First-principles data

Crystal; Symmetry; Theory; Result
Sn₇Si₅; P3m1, No. 156; PET-OMat-S (machine-learned potential); cell volume (Z = 1) 351.8 Å³
IrCoNi2Si4; Pm; PET-OMat-S (machine-learned potential); "cell volume 101.4 Å³; number of formula units Z 1"
Ba₃LaAs₂; Immm, No. 71; PBE; "cell volume (12 atoms) 431.0 Å³; volume per atom 35.92 Å³"
CuPt-ordered In2AsSb; R3m; PBE; "cell volume (hexagonal axes) 399.6 Å³; number of formula units Z 3; volume per atom 33.30 Å³"